InCa₂N in #63, element: In
functional: r²SCAN, harmonic
r2SCAN ratio of the top to the bottom of the first phonon gap (1 if gapless): 1
zero-point vibrational energy (ZPVE) from the r2SCAN meta-GGA: 39.3 meV atom⁻¹
r2SCAN phonon entropy Sph(298 K): 124.8 J/(mol K)
centroid of the In-projected phonon DOS calculated with r2SCAN: 77 1/cm
⟨F⟩_In (r²SCAN): 51 N/m
one-dimensional root-mean-square displacement of indium at 0 K from r2SCAN: 0.0496 Å